First-principles data

Crystal, Symmetry, Case, Method, Polarization anisotropy of the absorption onset [eV], α(589 nm) [per μm], Maximum theoretical power conversion efficiency (PCE) of a solar absorber layer 500 nm thick [%], ion-clamped dielectric constant within the independent-particle approximation (IPA), Abbe number
Tc₂BiLaO₁₀, "P1, #1", "gap: HSE06, wavelength: 589, thickness: 500", r²SCAN with independent particles and HSE06's gap, 0.10, 0.00, 1.6, 4.72, 15.6